Task: estimate the r2SCAN+rVV10 result for YScS3 [Cmcm, orthorhombic].
Answer: net moment 0.00 μB/formula unit

Q: What does r2SCAN+rVV10 give for Mg2Ti3CoBi3 [P63/mcm]?
A: The total spin moment is 0.95 μB/formula unit.

Task: estimate the GGA-PBEsol result for EuOBr [R-3m, rhombohedral] (remark: another spin order may be lower).
Answer: total magnetic moment per formula unit 6.0 μ_B

Task: estimate the GGA-PBEsol result for MoGaO4 [I41/a, tetragonal].
Answer: magnetic moment 1.00 μB per formula unit

Task: estimate the r2SCAN+rVV10 result for Mn2PtCu [F222, orthorhombic] (remark: not the ground state).
Answer: net moment per formula unit 8.39 μB

Q: What does r2SCAN meta-GGA give for Zr4CoPt [P4/mcc]?
A: The magnetic moment is 0.00 μB per formula unit.

Task: estimate the rVV10 result for Hf2VTe6 [C2/m, monoclinic] (remark: other calculations of this phase find no net moment).
Answer: net magnetic moment 1.64 μB per formula unit

Task: estimate the r2SCAN+U result for CoF2 [P-3m1, trigonal] (remark: the magnetic order is undecided).
Answer: net magnetic moment 3.0 μB per formula unit